Calculated properties

Task: estimate the r2SCAN result for amorphous Mo43Ta35W22 (remark: a learned potential made the glass).
Answer: volumetric mass density 14.123 g/cc, average number of nearest neighbors per atom 12.909, mean bond length 2.933 angstrom and energy of formation ΔEf 0.249 eV per atom

Task: estimate the r2SCAN result for Ta2Ru3Ga [Cmmm].
Answer: ε″ (interband, 3 eV) 30 and ε″ (interband, 5 eV) 15

Q: What does Boltzmann equation in r2SCAN give for Li4Sc2O5 [Cmmm]?
A: The coherence fraction κC/(κP + κC) at 300 K from r2SCAN BTE calculations is 11.62 %, the κL,max/κL,min at 300 K (r2SCAN, BTE) is 1.17, the minimum over directions of the lattice thermal conductivity κl at 300 K from r2SCAN Boltzmann transport is 5.75 W m-1 K-1, the mean fractional phonon linewidth at T = 300 K from r²SCAN Boltzmann transport calculations is 5.64 % and the orientationally averaged κ_lat at 300 K from r2SCAN is 6.41 W m-1 K-1.

Task: estimate the r2SCAN+rVV10 result for amorphous Si65Ba35 oxynitride with 55% N (remark: a learned potential made the glass).
Answer: average Born dynamical charge of barium 2.68 e, average Born dynamical charge of nitrogen -2.35 e, average Born dynamical charge of oxygen -2.05 e and average Born dynamical charge of silicon 2.96 e